crystal, space group, system, theory, density of states within about 0.2 eV of the Fermi level [states/eV per atom]
HfNbPtS6, P3m1, +2% uniaxial strain along [11-20], DFT (LDA), 0.289